First-principles data

We ran r2SCAN, harmonic, at constant volume on orthorhombic Al2Co7Fe2B8 (space group Imm2) and found that its harmonic heat capacity CV at 298 K (r2SCAN) is 350 J/(mol K). When hexagonal AlCuHo (space group P-62m) is calculated with r2SCAN, the energy above the convex hull is 0.0 meV per atom, the DOS at EF is 0.59 per eV per atom, the Sommerfeld parameter γ from the bare DOS at EF is 4.17 mJ/(mol K²) and the calculated density is 7.61 g/cm3. When tetragonal BiSn5In2Ni4 (space group P-42m) is calculated with PBEsol+DMFT, the γ is 17.59 mJ/(mol K²). When monoclinic ordered BaPt3Sn0.5Si0.5 (space group C2/m) is calculated with r2SCAN, the energy above the convex hull is 36 meV per atom, the cohesive energy (E_coh) is 5.41 eV atom⁻¹, the DOS at EF is 0.26 per eV per atom, the Sommerfeld parameter γ from the bare DOS at EF is 3.10 mJ/(mol K²), the calculated density is 11.75 g/cm3 and the ΔHf (incl. SOC) is -0.760 eV atom⁻¹. When orthorhombic Sn3AgCa (space group Cmmm) is calculated with r2SCAN, the energy above the convex hull is 101 meV per atom, the cohesive energy (E_coh) is 3.19 eV atom⁻¹, the DOS at EF is 0.30 per eV per atom, the Sommerfeld parameter γ from the bare DOS at EF is 3.60 mJ/(mol K²), the calculated density is 6.16 g/cm3 and the ΔHf (incl. SOC) is -0.239 eV atom⁻¹. We ran PBEsol+DMFT on rhombohedral AlPd2Sc4 (space group R-3m) and found that its γ is 17.290 mJ/(mol K²). When orthorhombic Rh6Cr5Ge (space group Immm) is calculated with r2SCAN, the energy above the convex hull is 0.0 meV per atom, the cohesive energy (E_coh) is 4.75 eV atom⁻¹, the DOS at EF is 0.74 per eV per atom, the Sommerfeld parameter γ from the bare DOS at EF is 21.0 mJ/(mol K²) and the calculated density is 9.65 g/cm3. We ran r2SCAN+rVV10 on hexagonal MgRbCl3 (space group P6_3/mmc) and found that its Cv(50 K) is 48.0 J/(mol K), its Cv(100 K) is 83.5 J/(mol K), its Cv(200 K) is 110.0 J/(mol K), its Cv(298 K) is 117.5 J/(mol K), its Cv(600 K) is 123.0 J/(mol K) and its Cv(1000 K) is 124.0 J/(mol K). When tetragonal V3Ta3C (space group I4_1/amd) is calculated with r2SCAN, quasi-harmonic to first order, at constant pressure, with the electrons' part, if any, the heat capacity at constant pressure at room temperature (r2SCAN) is 158.2 J/(mol K). When cubic Co4AlTa (space group F-43m) is calculated with PBEsol+DMFT, the γ is 24.294 mJ/(mol K²). When tetragonal SnGd2H2 (space group I4/mmm) is calculated with r2SCAN, the energy above the convex hull is 0.0 meV per atom, the cohesive energy (E_coh) is 3.98 eV atom⁻¹, the DOS at EF is 0.09 per eV per atom, the Sommerfeld parameter γ from the bare DOS at EF is 1.05 mJ/(mol K²), the calculated density is 8.17 g/cm3 and the ΔHf (incl. SOC) is -0.793 eV atom⁻¹. We ran r2SCAN on orthorhombic Pd3Ti2Sc (space group Cmmm) and found that its energy above the convex hull is 71 meV per atom, its cohesive energy (E_coh) is 4.89 eV atom⁻¹, its DOS at EF is 0.82 per eV per atom, its Sommerfeld parameter γ from the bare DOS at EF is 11.58 mJ/(mol K²) and its calculated density is 7.71 g/cm3. When monoclinic Fe2Ba2LiN3 (space group C2/c) is calculated with r2SCAN, the phonon entropy at 50 K is 21.6 J/(mol K), the phonon entropy at 100 K is 65.6 J/(mol K), the phonon entropy at 200 K is 144.8 J/(mol K), the phonon entropy at 298 K is 205.6 J/(mol K), the phonon entropy at 600 K is 330.4 J/(mol K) and the phonon entropy at 1000 K is 428.8 J/(mol K). We ran r2SCAN on orthorhombic GaIn6Ca2 (space group Cmmm) and found that its energy above the convex hull is 132 meV per atom, its cohesive energy (E_coh) is 2.65 eV atom⁻¹, its DOS at EF is 0.45 per eV per atom, its Sommerfeld parameter γ from the bare DOS at EF is 9.54 mJ/(mol K²) and its calculated density is 5.94 g/cm3. We ran r2SCAN on monoclinic Ga4Cu2Pd3 (space group C2/m) and found that its energy above the convex hull is 93 meV per atom, its cohesive energy (E_coh) is 3.88 eV atom⁻¹, its DOS at EF is 0.31 per eV per atom, its Sommerfeld parameter γ from the bare DOS at EF is 6.57 mJ/(mol K²) and its calculated density is 9.45 g/cm3. We ran PBEsol+DMFT on the rhombohedral Mo6Nb(0001) surface (space group R-3m) (12.7-Å-thick slab) and found that its γ is 21.896 mJ/(mol K²).